CsFeOsO6 in P312; r2SCAN+U; cell volume V (Z = 1): 156.1 Å³; volume per atom: 17.34 Å³
Cs2CoF5 in P4/mmm; r2SCAN; volume of the conventional unit cell (8 atoms): 171.3 Å³
Li3CuCl4 in R3m; r2SCAN; cell volume (hexagonal axes, Z = 3): 480.7 Å³
Pt5PdS12 in C2/m; rev-vdW-DF2; volume of the unit cell (36 atoms): 687.4 Å³
CeMg5Ru2 in P4_2/ncm; r2SCAN; unit cell volume: 666.2 Å³; number of atoms in the cell: 32
B2 AlRu; revTPSS; unit-cell volume (2 atoms): 26.51 Å³
TbGeBi in Cmcm; r2SCAN+rVV10; unit cell volume: 302.8 Å³; number of atoms in the cell: 12
Lu3LiAl2 in P4/mmm; PBEsol; unit cell volume: 129.3 Å³; number of formula units Z: 1
TiAl3-type TaPt3; r2SCAN+rVV10; unit-cell volume: 123.5 Å³; number of atoms in the cell: 8
LiHgBr3 in Pnma; r2SCAN+rVV10; unit cell volume: 553.4 Å³; number of formula units Z: 4; volume per atom: 27.67 Å³
perovskite Sc3AlN; r2SCAN+rVV10; cell volume V (Z = 1): 84.90 Å³
Zn3S2Se in P-4m2; Stillinger-Weber (force field); cell volume: 249.8 Å³; number of formula units Z: 2
Pd3Bi2 in P-6m2; r2SCAN; volume of the unit cell (Z = 1): 104.5 Å³; volume per atom: 20.90 Å³
KCaBeF5 in C2/c; r2SCAN; unit-cell volume: 485.1 Å³; number of atoms in the cell: 32
KGaSiS4 in C2; r2SCAN; unit cell volume: 1080 Å³; number of formula units Z: 6
HgPbSTe in R3m; MACE-MPA-0 (machine-learned potential) (remark: doubtful: it relaxed to a cell whose proportions differ from the given one's by over 8%); unit cell volume (hexagonal axes, Z = 3): 429.6 Å³
B4 MgO; SevenNet-l3i5 (machine-learned potential); unit cell volume: 48.84 Å³; number of formula units Z: 2; volume per atom: 12.21 Å³
Pb4HgS5 in Amm2; r2SCAN+rVV10; conventional cell volume (40 atoms): 1046 Å³; volume per atom: 26.15 Å³
Sr2LaNbO6 in C2/m; HSE06; unit cell volume: 301.7 Å³; number of formula units Z: 2
CaPtSbO6 in P-31c; r2SCAN; cell volume V (18 atoms): 236.5 Å³; volume per atom: 13.14 Å³
CoW in Pm-3m; EAM (force field) (remark: not the ground state); unit-cell volume: 27.52 Å³; number of formula units Z: 1
MgCdSn2P2As2 in P1; LDA; unit cell volume: 206.2 Å³; number of atoms in the cell: 8
HfLu2Au in P4/mmm; PET-OMat-S (machine-learned potential); volume of the unit cell (4 atoms): 94.52 Å³
Ru3Mo3Al2 in R32; PBEsol; volume of the conventional unit cell (hexagonal axes): 343.7 Å³; number of atoms in the cell: 24